Simulation summary

compound  space group  theory  result
Zr2PdAu  Fm-3m  PET-OMat-S (machine-learned potential)  unit-cell volume 312.4 Å³; number of atoms in the cell 16
TaTiRh6  Fm-3m  PET-OMAD-S (machine-learned potential)  unit-cell volume 446.2 Å³; number of formula units Z 4; volume per atom 13.94 Å³
LaOBiSe2  P4/nmm  PBE+D3(BJ)  unit-cell volume (Z = 2) 246.8 Å³
Mg5Si2Te  P4/nmm  r2SCAN+rVV10  unit-cell volume (Z = 2) 381.1 Å³; volume per atom 23.82 Å³
strontium titanate  R-3c  DFT (r2SCAN)  unit-cell volume (hexagonal axes, Z = 6) 357.5 Å³; volume per atom 11.92 Å³
W3Fe3C  Fd-3m  DFT-PBE  unit-cell volume (Z = 16) 1350 Å³; volume per atom 12.05 Å³
InSn3Sb  Cc  r2SCAN+rVV10  unit-cell volume (Z = 4) 702.6 Å³; volume per atom 35.13 Å³
NbPdGe  Pnma  DFT (r2SCAN)  unit-cell volume (12 atoms) 190.3 Å³
chalcopyrite copper gallium sulfide  -  DFT-PBEsol  unit-cell volume (Z = 4) 292.5 Å³
YHfIn2  P4/mmm  DFT (LDA)  unit-cell volume 89.24 Å³; number of atoms in the cell 4
LaCeSn6  Fm-3m  DFT (r2SCAN)  unit-cell volume 864.3 Å³; number of atoms in the cell 32
Sc3PtGa2Al3  P-62m  DFT (r2SCAN)  unit-cell volume 158.7 Å³; number of formula units Z 1; volume per atom 17.63 Å³
CsRbPdHgI6  P42/mmc  MACE-MPA-0 (machine-learned potential)  unit-cell volume 912.9 Å³; number of atoms in the cell 20
BaTeCl  C2/m  DFT-PBEsol  unit-cell volume (Z = 4) 393.9 Å³; volume per atom 32.83 Å³
Zr2Ti2GeSi  P4mm  rVV10  unit-cell volume 109.2 Å³; number of formula units Z 1
In2Sb2SeSTe4  Imm2  DFT-PBE  unit-cell volume (20 atoms) 593.2 Å³
CaGa5  P6/mmm  r2SCAN+rVV10  unit-cell volume 118.3 Å³; number of atoms in the cell 6
Hf2Ta2S5Se3  P3m1  rev-vdW-DF2  unit-cell volume 258.1 Å³; number of formula units Z 1
inverse spinel nickel ferrite  Imma  r2SCAN+rVV10  unit-cell volume (28 atoms) 283.9 Å³
Cd6HfO8  Fm-3m  DFT (r2SCAN)  unit-cell volume (60 atoms) 827.4 Å³; volume per atom 13.79 Å³
Ni5O6  C2/m  DFT (r2SCAN)  unit-cell volume (22 atoms) 208.3 Å³; volume per atom 9.470 Å³
NaC  Fm-3m  DFT-PBEsol  unit-cell volume (8 atoms) 125.3 Å³
InB3N4  C2/m  rev-vdW-DF2  unit-cell volume 335.4 Å³; number of formula units Z 4
Sc4Ag2InAl  R-3m  PET-OMat-S (machine-learned potential)  unit-cell volume (hexagonal axes, 24 atoms) 502.5 Å³